1. MnHfSnO6 in P42nm: r2SCAN+U total magnetic moment per atom 0.00 Bohr magnetons per atom
2. monoclinic Sr4Bi2O in P21/m: r2SCAN and r2SCAN+rVV10 static dielectric constant 18.7
3. Sr2BiScO6 in P21/c: r2SCAN electron DOS effective mass 0.83 mₑ, electron effective density of states (Nc) at 300 K 1.9e+19 per cm³, E_CB2 − E_CB1 0.00 eV, hole effective mass 4.3 mₑ, density of states effective mass of holes 11 mₑ, NV (300 K) 9.1e+20 per cm³
4. rhombohedral Sc2O3 (scandium oxide) in R-3c, free holes: HSE06 + SOC Seebeck coefficient α for a doping density of 1e+18/cm³ at 900 K 918 μV/K, Seebeck coefficient α for a doping density of 1e+19/cm³ at 900 K 719 μV/K, Seebeck coefficient α for a doping density of 1e+20/cm³ at 900 K 521 μV/K, Seebeck coefficient α for a doping density of 1e+21/cm³ at 900 K 323 μV/K
5. PrMg2 in Fd-3m: r2SCAN absorption cross section per particle volume (C_abs/V) for a small sphere immersed in water, 400 to 700 nm 21 μm²/μm³, absorption cross section per particle volume (C_abs/V) for a small sphere immersed in water, 700 to 1350 nm 5.1 μm²/μm³
6. tetragonal CsRbTe in P4/nmm: PBEsol elastic constant C33 19.49 GPa, elastic constant C44 4.50 GPa, Hill-averaged Poisson ratio 0.319, longitudinal sound speed in the polycrystalline material 2.277 km/s, shear sound speed (polycrystalline) 1.174 km/s, ΘD (elastic) 104.0 K
7. ZrRh4Sn3 in I4/mmm: r2SCAN unsigned on-site spin magnetic moment (Rh, w/ SOC) 0.21 μB, spin contribution to the total magnetic moment with SOC 0.92 μB per formula unit
8. orthorhombic NaSrCaSiO4F (101) in Fmmm: r2SCAN γ_surf 0.99 J/m²
9. L12 TaCo3: r2SCAN crystal density 12.54 g/cm3, DOS at the Fermi level 0.67 per eV per atom [experimental value: density = 12.25 g/cm³ (α, Cu3Au type, X-ray density, metastable phase, X-ray diffraction)]
10. tetragonal ZnRuTaO6 in P42nm: r2SCAN electron occupation of the 2p subshell per oxygen atom 4.9, VBM-referenced center of mass of the occupied O 2p partial DOS -3.26 eV
11. tetragonal TiPt2Cu in I4/mmm: AM05 (remark: doubtful: it includes the strain energy of another functional's geometry) ΔEf -0.76 eV/atom
12. cubic SmRh3C in Pm-3m: r2SCAN density of states at the Fermi level 0.12 per eV per atom